First-principles data

Within HSE06 hybrid DFT, GaAl$_{2}$Sb$_{3}$ (space group P3m1) is found to have a unit cell volume of 350.1 Å³, a number of atoms in the cell of 12 and a volume per atom of 29.17 Å³.